Simulation summary

We ran r²SCAN on Ca2Bi2O2S3 [No. 12] and found that its bulk modulus is 51 GPa.
When MnFe14Si [No. 65] is calculated with PET-OMat-S (machine-learned potential), the bulk modulus is 148 GPa.
When Sr2Zn6Ge3 [No. 189] is calculated with r²SCAN, the bulk modulus is 63 GPa.
When Hf6Ga2As [P-62m] is calculated with r²SCAN, the bulk modulus is 135 GPa.